Q: What does r2SCAN+rVV10 give for Zn2(NH2)F3 (No. 62)?
A: The net moment is 0.00 μB/formula unit.

Task: estimate the HSE06 result for AgZn2AlTe4 (No. 121).
Answer: net moment 0.00 μB/formula unit

Task: estimate the r2SCAN result for Rb5TaCu2P4 (No. 7).
Answer: net moment 0.00 μB/formula unit

Q: What does HSE06+D3 give for Li2HfBr6 (P-31m)?
A: The net moment is 0.00 μB/formula unit.

Task: estimate the r2SCAN+rVV10 result for Au2O3Se3S (No. 12).
Answer: net moment 0.00 μB/formula unit

Task: estimate the r2SCAN+U result for Cu2Fe3PdO8 (R-3m).
Answer: net moment 14.0 μB/formula unit

Task: estimate the r2SCAN result for BaSrH3 (No. 187).
Answer: net moment 1.0 μB/formula unit

Q: What does r2SCAN give for Na2LiMgB6C6 (No. 8)?
A: The net moment is 0.00 μB/formula unit.

Task: estimate the r2SCAN+U result for Zn3FeO4 (No. 26).
Answer: net moment 0.00 μB/formula unit

Task: estimate the r2SCAN0 result for Cs2KYF6 (Fm-3m).
Answer: net moment 0.00 μB/formula unit

Q: What does r2SCAN give for NaMn3Nb4O12 (Im-3)?
A: The net moment is 13.83 μB/formula unit.

Task: estimate the r2SCAN+U result for LiSbO3 (C2/m).
Answer: net moment 0.00 μB/formula unit

Q: What does HSE06 give for CaCdO2 (No. 141)?
A: The net moment is 0.00 μB/formula unit.

Q: What does r2SCAN give for ZrFe2Si2 (No. 139)?
A: The net moment is 0.00 μB/formula unit.

Q: What does PBE give for Pa3USb5 (No. 193)?
A: The net moment is 6.48 μB/formula unit.

Task: estimate the r2SCAN result for Fe4PdAl5 (P4/mmm) (remark: other calculations of this phase find no net moment).
Answer: net moment 3.34 μB/formula unit